tetragonal Pb$_4$SnTe$_5$(114) slab (space group I4/mmm, tetragonal) | r²SCAN+rVV10 | surface energy: 0.39 J/m²
triclinic Ti$_2$Sb$_3$S$_4$(001) slab (space group P$\bar{1}$, triclinic) | r²SCAN+D4 | surface energy: 0.15 J/m²
rhombohedral Zr$_5$Tl$_2$C$_3$(01$\bar{1}$8) slab (space group R$\bar{3}$m, rhombohedral) | DFT (r2SCAN) | surface energy: 1.88 J/m²
rhombohedral GeSi$_6$C(11$\bar{2}$0) slab (space group R3m, rhombohedral), t$_{film}$ = 3.7 Å | BLYP (remark: doubtful: it includes the strain energy of another functional's geometry) | surface energy: 0.72 J/m²
monoclinic ordered In$_{0.6}$Ga$_{0.4}$As$_{0.8}$Sb$_{0.2}$(010) slab (space group Cm, monoclinic), t$_{film}$ = 8.5 Å | vdW-DF3-opt2 (remark: doubtful: it includes the strain energy of another functional's geometry) | surface energy: 0.58 J/m²
rhombohedral LuFe$_3$(01$\bar{1}$2) slab (space group R$\bar{3}$m, rhombohedral) | DFT (r2SCAN) | surface energy: 1.88 J/m²
cubic Cu$_3$HfTe$_4$(311) slab (space group P$\bar{4}$3m, cubic) | r²SCAN+rVV10 | surface energy: 0.66 J/m²
BaAgGa3 (space group I4mm), (100) surface, 9.0 Å film | r²SCAN+D3(BJ)-ATM | surface energy: 0.87 J/m²
monoclinic Sc$_2$RuGeSi(010) slab (space group C2/m, monoclinic), t$_{film}$ = 6.1 Å | PET-OMat-S (machine-learned potential) | surface energy: 1.77 J/m²
rhombohedral FrPbAt$_3$(10$\bar{1}$1) slab (space group R$\bar{3}$c, rhombohedral) | r²SCAN+rVV10 | surface energy: 0.21 J/m²
MgSc2SnO6 (space group P-3m1), (10-10) surface, 5.8 Å film | DFT (LDA) (remark: doubtful: it includes the strain energy of another functional's geometry) | surface energy: 1.09 J/m²
C15 ScAl$_2$(211) slab (space group Fd$\bar{3}$m, cubic) | DFT (r2SCAN) | surface energy: 1.50 J/m²
monoclinic Y$_2$HgO$_4$(201) slab (space group C2/m, monoclinic) | DFT (r2SCAN) | surface energy: 0.70 J/m²
vanadium aluminum carbide MAX phase(10$\bar{1}$1) slab (space group P6$_3$/mmc, hexagonal), half a layer of C termination above Al | DFT (r2SCAN) | surface energy: 2.64 J/m²
double perovskite La$_2$ZnRhO$_6$(010) slab, t$_{film}$ = 11.3 Å | DFT (r2SCAN) | surface energy: 1.31 J/m²
cubic OsGe(111) slab (space group P2$_1$3, cubic) | DFT (r2SCAN) (remark: may be polar) | surface energy: 1.89 J/m²